DFT results

Formula  Space group  System  Method  Remark  Result
BaAs2O6  P-31m  holes in the valence band  r2SCAN + spin-orbit coupling  -  peak thermoelectric power factor per relaxation time at 300 K 24 ×10¹⁰ W/(m K² s); peak thermoelectric power factor per relaxation time at 600 K 26 ×10¹⁰ W/(m K² s); peak thermoelectric power factor per relaxation time at 900 K 26 ×10¹⁰ W/(m K² s)
GaAgSeS  Cc  holes in the valence band  r2SCAN + spin-orbit coupling  -  peak thermoelectric power factor per relaxation time at 300 K 13 ×10¹⁰ W/(m K² s); peak thermoelectric power factor per relaxation time at 600 K 31 ×10¹⁰ W/(m K² s); peak thermoelectric power factor per relaxation time at 900 K 44 ×10¹⁰ W/(m K² s)
ReBa2NaO6  Fm-3m  holes in the valence band  r2SCAN + spin-orbit coupling  -  peak thermoelectric power factor per relaxation time at 300 K 34 ×10¹⁰ W/(m K² s); peak thermoelectric power factor per relaxation time at 600 K 50 ×10¹⁰ W/(m K² s); peak thermoelectric power factor per relaxation time at 900 K 53 ×10¹⁰ W/(m K² s)
hexagonal La2O2S  -  holes in the valence band  r2SCAN + spin-orbit coupling  -  peak thermoelectric power factor per relaxation time at 300 K 10 ×10¹⁰ W/(m K² s); peak thermoelectric power factor per relaxation time at 600 K 25 ×10¹⁰ W/(m K² s); peak thermoelectric power factor per relaxation time at 900 K 40 ×10¹⁰ W/(m K² s)
LaZnPO  P4/nmm  holes  HSE06 + spin-orbit coupling  -  peak thermoelectric power factor per relaxation time at 300 K 15 ×10¹⁰ W/(m K² s); peak thermoelectric power factor per relaxation time at 600 K 34 ×10¹⁰ W/(m K² s); peak thermoelectric power factor per relaxation time at 900 K 51 ×10¹⁰ W/(m K² s)
TaGa3Sr3Si2O14  P321  mobile electrons  HSE06 + spin-orbit coupling  -  peak thermoelectric power factor per relaxation time at 300 K 3.5 ×10¹⁰ W/(m K² s); peak thermoelectric power factor per relaxation time at 600 K 11 ×10¹⁰ W/(m K² s); peak thermoelectric power factor per relaxation time at 900 K 17 ×10¹⁰ W/(m K² s)
double perovskite ScKCs2Cl6  -  holes in the valence band  HSE06 + spin-orbit coupling  -  peak thermoelectric power factor per relaxation time at 300 K 21 ×10¹⁰ W/(m K² s); peak thermoelectric power factor per relaxation time at 600 K 27 ×10¹⁰ W/(m K² s); peak thermoelectric power factor per relaxation time at 900 K 28 ×10¹⁰ W/(m K² s)
AgSbS  Pnma  holes in the valence band  r2SCAN + spin-orbit coupling  The undoped crystal's own electrons and holes change the coefficient by 10 μV/K or more up to 10¹⁸ per cm³ at 300 K, up to 10¹⁹ at 600 K and up to 10²⁰ at 900 K, and the second set's often at heavier doping and lower temperature too. Those values, of which some even have their sign reversed, hang on the gap, and on giving electrons and holes the same relaxation time. r2SCAN usually makes a gap too narrow  peak thermoelectric power factor per relaxation time at 300 K 7.1 ×10¹⁰ W/(m K² s); peak thermoelectric power factor per relaxation time at 600 K 21 ×10¹⁰ W/(m K² s); peak thermoelectric power factor per relaxation time at 900 K 37 ×10¹⁰ W/(m K² s)
Cs6OCl4  R-3c  electrons  r2SCAN + spin-orbit coupling  -  peak thermoelectric power factor per relaxation time at 300 K 2.7 ×10¹⁰ W/(m K² s); peak thermoelectric power factor per relaxation time at 600 K 7.3 ×10¹⁰ W/(m K² s); peak thermoelectric power factor per relaxation time at 900 K 12 ×10¹⁰ W/(m K² s)
AlBiBr6  P-1  mobile electrons  HSE06 + spin-orbit coupling  -  peak thermoelectric power factor per relaxation time at 300 K 6.7 ×10¹⁰ W/(m K² s); peak thermoelectric power factor per relaxation time at 600 K 8.5 ×10¹⁰ W/(m K² s); peak thermoelectric power factor per relaxation time at 900 K 7.4 ×10¹⁰ W/(m K² s)
C4H5AgN4S2  P-1  holes  HSE06 + spin-orbit coupling  -  peak thermoelectric power factor per relaxation time at 300 K 5.3 ×10¹⁰ W/(m K² s); peak thermoelectric power factor per relaxation time at 600 K 4.6 ×10¹⁰ W/(m K² s); peak thermoelectric power factor per relaxation time at 900 K 3.9 ×10¹⁰ W/(m K² s)
AlK3O3  C2/m  mobile electrons  HSE06 + spin-orbit coupling  -  peak thermoelectric power factor per relaxation time at 300 K 2.8 ×10¹⁰ W/(m K² s); peak thermoelectric power factor per relaxation time at 600 K 7.8 ×10¹⁰ W/(m K² s); peak thermoelectric power factor per relaxation time at 900 K 14 ×10¹⁰ W/(m K² s)
BeMgTe2  P-4m2  holes in the valence band  HSE06 + spin-orbit coupling  -  maximum power factor per unit relaxation time (PF/τ) for Seebeck magnitudes ≥ 100 μV/K at 300 K 4.5 ×10¹⁰ W/(m K² s); maximum power factor per unit relaxation time (PF/τ) for Seebeck magnitudes ≥ 100 μV/K at 600 K 20 ×10¹⁰ W/(m K² s)
Be3ZnTe4  P-43m  mobile electrons  HSE06 + spin-orbit coupling  -  peak thermoelectric power factor per relaxation time at 300 K 14 ×10¹⁰ W/(m K² s); peak thermoelectric power factor per relaxation time at 600 K 41 ×10¹⁰ W/(m K² s); peak thermoelectric power factor per relaxation time at 900 K 78 ×10¹⁰ W/(m K² s)
Cu3AuS2  P1  electrons  HSE06 + spin-orbit coupling  -  peak thermoelectric power factor per relaxation time at 300 K 6.8 ×10¹⁰ W/(m K² s); peak thermoelectric power factor per relaxation time at 600 K 20 ×10¹⁰ W/(m K² s); peak thermoelectric power factor per relaxation time at 900 K 36 ×10¹⁰ W/(m K² s)
AgYF4  P4/mmm  holes in the valence band  r2SCAN + spin-orbit coupling  The holes are so heavy that they may hop rather than move in bands, which the calculation assumes  peak thermoelectric power factor per relaxation time at 300 K 9.0 ×10¹⁰ W/(m K² s); peak thermoelectric power factor per relaxation time at 600 K 7.3 ×10¹⁰ W/(m K² s); peak thermoelectric power factor per relaxation time at 900 K 6.3 ×10¹⁰ W/(m K² s)
Mg2YbSb2  P-3m1  holes in the valence band  HSE06 + spin-orbit coupling  -  maximum power factor per unit relaxation time (PF/τ) for Seebeck magnitudes ≥ 100 μV/K at 300 K 1.9 ×10¹⁰ W/(m K² s)
Sc2S3  P-1  electrons  r2SCAN + spin-orbit coupling  -  peak thermoelectric power factor per relaxation time at 300 K 19 ×10¹⁰ W/(m K² s); peak thermoelectric power factor per relaxation time at 600 K 32 ×10¹⁰ W/(m K² s); peak thermoelectric power factor per relaxation time at 900 K 43 ×10¹⁰ W/(m K² s)
NaNb3O8  Ibam  holes  r2SCAN + spin-orbit coupling  -  peak thermoelectric power factor per relaxation time at 300 K 22 ×10¹⁰ W/(m K² s); peak thermoelectric power factor per relaxation time at 600 K 36 ×10¹⁰ W/(m K² s); peak thermoelectric power factor per relaxation time at 900 K 45 ×10¹⁰ W/(m K² s)
SnPtTe  Pca2_1  mobile electrons  r2SCAN + spin-orbit coupling  The undoped crystal's own electrons and holes change the coefficient by 10 μV/K or more up to 10¹⁹ per cm³ at 300 K, up to 10²⁰ at 600 K and up to 10²⁰ at 900 K, and the second set's often at heavier doping and lower temperature too. Those values, of which some even have their sign reversed, hang on the gap, and on giving electrons and holes the same relaxation time. r2SCAN usually makes a gap too narrow. HSE06 gives these bands a gap of 0.17 eV  peak thermoelectric power factor per relaxation time at 300 K 6.7 ×10¹⁰ W/(m K² s); peak thermoelectric power factor per relaxation time at 600 K 25 ×10¹⁰ W/(m K² s); peak thermoelectric power factor per relaxation time at 900 K 51 ×10¹⁰ W/(m K² s)
CaNa2P4O12  P4/nbm  holes in the valence band  HSE06 + spin-orbit coupling  -  peak thermoelectric power factor per relaxation time at 300 K 4.5 ×10¹⁰ W/(m K² s); peak thermoelectric power factor per relaxation time at 600 K 7.5 ×10¹⁰ W/(m K² s)
HoOCl  P4/nmm  holes in the valence band  HSE  -  peak thermoelectric power factor per relaxation time at 300 K 31 ×10¹⁰ W/(m K² s); peak thermoelectric power factor per relaxation time at 600 K 71 ×10¹⁰ W/(m K² s); peak thermoelectric power factor per relaxation time at 900 K 92 ×10¹⁰ W/(m K² s)
Sn6SiO8  F-43m  holes  r2SCAN + spin-orbit coupling  -  peak thermoelectric power factor per relaxation time at 300 K 26 ×10¹⁰ W/(m K² s); peak thermoelectric power factor per relaxation time at 600 K 36 ×10¹⁰ W/(m K² s); peak thermoelectric power factor per relaxation time at 900 K 40 ×10¹⁰ W/(m K² s)
Ca2MgWN4  Pmn21  holes  r2SCAN + spin-orbit coupling  -  peak thermoelectric power factor per relaxation time at 300 K 7.1 ×10¹⁰ W/(m K² s); peak thermoelectric power factor per relaxation time at 600 K 15 ×10¹⁰ W/(m K² s); peak thermoelectric power factor per relaxation time at 900 K 19 ×10¹⁰ W/(m K² s)